Simulation summary

Q: What does PBEsol give for fluorite-type VH2?
A: The conventional cell volume (12 atoms) is 72.15 Å³.

Q: What does RPBE give for zincblende AlAs?
A: The conventional cell volume is 192.9 Å³, the number of atoms in the cell is 8 and the volume per atom is 24.12 Å³.

Task: estimate the rMS-RPBEl result for Li2InGaSe4 (I-42m).
Answer: cell volume V (16 atoms) 408.8 Å³ and volume per atom 25.55 Å³

Q: What does r2SCAN give for Mg15CaSi8 (Pm)?
A: The unit-cell volume is 478.8 Å³, the number of formula units Z is 1 and the volume per atom is 19.95 Å³.

Task: estimate the GFN1-xTB (tight binding) result for Al5P2As2Sb (Imm2).
Answer: volume of the unit cell 441.7 Å³ and number of formula units Z 2

Task: estimate the PET-OMat-S+D3(BJ) (machine-learned potential) result for Ge5SiP6 (Cm).
Answer: volume of the unit cell (24 atoms) 463.6 Å³ and volume per atom 19.32 Å³

Q: What does rigid-ion Morse (force field) give for TiZrSr2O6 (P4/mmm)?
A: The unit cell volume is 132.1 Å³ and the number of formula units Z is 1.

Task: estimate the PET-MAD-S 1.6 (machine-learned potential) result for PbSnBeMgAs4 (I-4).
Answer: volume of the unit cell (16 atoms) 408.8 Å³